At the optB88-vdW level, rocksalt TiN (Fm-3m) shows a cell volume V (Z = 4) of 76.81 Å³. According to r2SCAN+rVV10, IO2 (P21/c) has a volume of the unit cell of 379.7 Å³ and a number of atoms in the cell of 24. According to GFN1-xTB (tight binding), B5P3NSb (R3m) has a unit cell volume (hexagonal axes, 30 atoms) of 354.2 Å³. At the LDA level, CoMn3Hf2 (R-3m) (remark: doubtful) shows a cell volume (hexagonal axes) of 234.1 Å³ and a number of atoms in the cell of 18. According to optB88-vdW, CdSnS2 (P-6m2) has a volume of the unit cell of 255.5 Å³, a number of formula units Z of 2 and a volume per atom of 31.94 Å³. According to PBEsol, Pb4SOSeTe (P2/m) has a unit cell volume (Z = 1) of 219.7 Å³. According to optB86b-vdW, Zr3N4 (Fd-3m) has a volume of the conventional unit cell (56 atoms) of 761.3 Å³ and a volume per atom of 13.59 Å³. According to PBE, AgK2 (P6/mmm) has a conventional cell volume of 119.9 Å³, a number of formula units Z of 1 and a volume per atom of 39.95 Å³. According to HSEsol, Al4Pd2CaSrSi2 (C2) has a unit cell volume of 372.7 Å³, a number of atoms in the cell of 20 and a volume per atom of 18.64 Å³. According to BEEF-vdW, Al3RhPt2 (P4/mmm) has a conventional cell volume of 86.84 Å³ and a number of atoms in the cell of 6. According to PBE, C5Si7 (P3m1) has a unit cell volume of 141.3 Å³ and a number of atoms in the cell of 12. According to r²SCAN, AgCuAl (P21/m) has a conventional cell volume of 86.82 Å³ and a number of formula units Z of 2. At the r2SCAN+U level, IrTiF5 (Cm) shows a cell volume V of 1967 Å³ and a number of atoms in the cell of 112. At the r2SCAN+rVV10 level, Cs3Ta3O12B2 (P31m) shows a volume of the unit cell of 275.4 Å³ and a number of formula units Z of 1. At the r2SCAN+rVV10 level, Ca3Pm3TlSnN2 (R-3m) shows a unit cell volume (hexagonal axes, 30 atoms) of 714.6 Å³. According to vdW-DF3-opt1, IrHf (P4/mmm) has a volume of the conventional unit cell (2 atoms) of 34.02 Å³. At the SevenNet-l3i5 (machine-learned potential) level, V3Ta4 (P6/mmm) shows a cell volume V of 115.4 Å³, a number of atoms in the cell of 7 and a volume per atom of 16.49 Å³. At the r²SCAN level, Ti2PdSn (P4/mmm) shows a unit cell volume (Z = 1) of 69.08 Å³. According to r²SCAN, Ni2MnV (I4/mmm) has a unit cell volume (8 atoms) of 93.84 Å³. According to r²SCAN, InLiSe2 (P-4m2) has a unit cell volume (Z = 1) of 104.5 Å³. According to PET-OMAD-S (machine-learned potential), BaCa3Mg4P4H4 (I4mm) has a unit-cell volume of 574.6 Å³ and a number of atoms in the cell of 32. According to HISS, BiLiF6 (P312) has a unit cell volume (8 atoms) of 106.4 Å³. According to SCAN+rVV10, BSe (R3m) has a unit cell volume (hexagonal axes) of 195.6 Å³ and a number of formula units Z of 6. According to MACE-MPA-0 (machine-learned potential), ZnBa3P2O (P4/mmm) has a cell volume of 217.9 Å³ and a number of formula units Z of 1.